Computed values

InAlGa2TeSe3 (Cm)
functional: HSE06+D3(BJ)
computed band gap: 1.27 eV

Mg2Sn(110) (Fm-3m) with a SrCl2(110) (Fm-3m) overlayer, fit 2
functional: r²SCAN+rVV10
work of separation: 0.647 J/m²
shortest distance across: 2.67 Å
interface dipole: -2.58 eV

Pd13S2 (P-1)
functional: PBEsol+DMFT at 600 K with a fixed double counting
magnetic ions' share of the states at the poorer edge of the gap by DMFT, taken as 0 if there is no gap or a wide band sets it: 0.00 %

Ni3Se4O10Cl2 (C2/m), at 300 kelvin
functional: r²SCAN+U
lattice thermal conductivity: 1.3 W/(m K)
isotopically pure lattice thermal conductivity: 1.3 W/(m K)
lattice thermal conductivity in 100 nm grains: 1.1 W/(m K)
lattice thermal diffusivity: 0.59 mm²/s
isochoric heat capacity: 2.24 MJ/(m³ K)

Y3Rh2PtZn3 (P-62m)
functional: r²SCAN
electrons per atom (filled shells, Zn 3d): 10
band centre from the Fermi level (filled shells, Zn 3d): -7.29 eV

TiTaW3Hg (P4/nmm)
functional: r²SCAN
volume: 17.1 Å³ per atom

YGe/Si(100) interface
functional: r²SCAN
interface energy: 0.30 J/m²

HfAl8 (I4/mmm)
functional: r²SCAN
colour CIELAB (L*): 90
colour CIELAB (a*): 0.00
colour CIELAB (b*): 0.00
colour CIELAB (C*): 0.00

NaHgPO4 (Cmcm), (010) surface, ending in half a plane of O over Hg
functional: r²SCAN
tensile surface stress averaged over directions: 1.2 N/m

BaSeO3 (barium selenite) (P21/c)
functional: r²SCAN
mean Bader charge (Ba): 1.66 e
mean Bader charge (Se): 1.99 e
mean Bader charge (O): -1.22 e

SrMg9Ga3 (C2/m)
functional: r²SCAN
electrons per atom (filled shells, Ga 4s): 1.6
band centre from the Fermi level (filled shells, Ga 4s): -6.20 eV
electrons per atom (filled shells, Ga 4p): 3.4
band centre from the Fermi level (filled shells, Ga 4p): -2.68 eV

Fe3CoB4 (Pm)
functional: r²SCAN
net moment: 0.00 μB per atom

La2AuAl (P4/mmm)
functional: r²SCAN
absorption of a small sphere in water (400 to 700 nm): 20 μm²/μm³
absorption of a small sphere in water (700 to 1350 nm): 4.2 μm²/μm³

Ta5Mo4Co, (110) film, about 9 Å thick
functional: r²SCAN
work function: 4.74 eV

Cu2HfTe3 (C2/m), H interstitial (H_i)
functional: r²SCAN with HSE06 band edges
transition level above valence band (+1/0): 0.14 eV
transition level below conduction band (+1/0): 0.41 eV
transition level above valence band (0/-1): 0.16 eV
transition level below conduction band (0/-1): 0.39 eV

YAgMgF6 (P42nm)
functional: r²SCAN
elastic constant (C11): 92.1 GPa
elastic constant (C12): 73.4 GPa
elastic constant (C13): 62.3 GPa
elastic constant (C33): 129 GPa
elastic constant (C44): 11.4 GPa
elastic constant (C66): 62.1 GPa

RhAu5 (Amm2)
functional: r²SCAN
resistivity times mean free path along worst axis: 18.1 ×10⁻¹⁶ Ω m²

(102)-oriented TlCdBr3 surface (Pnma), Tl-terminated, with Br beneath, from the bulk band edges
functional: r²SCAN+rVV10
surface ionization energy: 6.25 eV

half-Heusler LiAlGe, at 300 kelvin
functional: r²SCAN
cubic forces at classical thermal displacements percent of harmonic: 19
four phonon percent of heat carrying phonons scattering: 4
tunnelling percent of conductivity: 1

TiBr2I (Ama2)
functional: PET-OMat-S (machine-learned potential)
remark: doubtful: it includes the strain energy of another functional's geometry
energy of formation: -1.25 eV per atom

Zr9VO20 (P1)
functional: r²SCAN+U
elastic constant (C11): 228 GPa
elastic constant (C12): 117 GPa
elastic constant (C13): 96.0 GPa
elastic constant (C22): 297 GPa
elastic constant (C23): 119 GPa
elastic constant (C33): 283 GPa

Y2NiGa (P4/mmm)
functional: GGA-PBEsol
density of states within about 0.2 eV of the Fermi level: 0.576 states/eV per atom
shear modulus (Hill average): 36.49 GPa
Young's modulus (Hill average): 95.10 GPa
elastic constant C11: 129.7 GPa
elastic constant C12: 52.55 GPa
elastic constant C13: 62.92 GPa

ZrPt2 (I4/mmm)
functional: PET-OMat-S (machine-learned potential)
elastic constant C44: 61.43 GPa
Poisson's ratio (Hill average): 0.362

SrAlGaSe4 (Ama2)
functional: GGA-PBEsol
shear modulus (Hill average): 20.66 GPa
Young's modulus (Hill average): 51.45 GPa
Poisson's ratio (Hill average): 0.245
longitudinal speed of sound in a polycrystal: 3.666 km/s
transverse speed of sound in a polycrystal: 2.129 km/s

Ir2Cu3Al5 (C2/m), Zn substituting for Cu (10-fold site), 1 in 12
functional: DFT-LDA
remark: doubtful: it includes the strain energy of another functional's geometry
substitution energy: 0.24 eV

InF2 (C2/m)
functional: r²SCAN
bulk modulus: 48 GPa

C4H5IN2O (P-1), (010) biaxial strain, ε = -4.5%
functional: HSE06+D3
longest distance from O to its first shell of neighbours: 1.395 Å
strain normal to the (010) plane: 3.093 %

Ti5Si3 (pentatitanium trisilicide) (I4/mcm), (001)-oriented surface, terminated by a half-occupied layer of Si, with 2 Ti beneath
functional: r²SCAN
tensile surface stress averaged over directions: 0.9 N/m

HfSiO4 (hafnium(IV) silicate) (I41/amd), Si–H complex (Si_Hf–H_i)
functional: r²SCAN
remark: some electrons of Si_Hf–H_i(-3) may be the host's own
binding energy (positive if they attract) (Si_Hf(-2) + H_i(-1) → Si_Hf–H_i(-3)): -0.11 eV

Rb3AcNb2O8 (P-3m1)
functional: r²SCAN
energy above hull: 21 meV/atom
cohesive energy: 5.75 eV/atom
density: 4.59 g/cm³
formation energy with spin-orbit coupling: -2.794 eV/atom

glassy Ga2O3, substitutional N impurity at the O site (NO)
functional: HSE
remark: this method failed its lab check; a learned potential made the glass
standard deviation over sites of the transition level above valence band (+1/0): 0.77 eV
standard deviation over sites of the transition level above valence band (0/-1): 0.28 eV
standard deviation over sites of the transition level above valence band (+1/-1): 0.33 eV

Sr2MgSnS5 (Cmc21)
functional: r²SCAN shifted to the HSE06 gap
computed onset above band gap: 0.20 eV
onset of direct absorption at 10 per μm: 3.29 eV
direct absorption at 589 nm: 1.7 per μm
efficiency of an ideal solar cell 0.5 μm thick by direct absorption: 23.4 %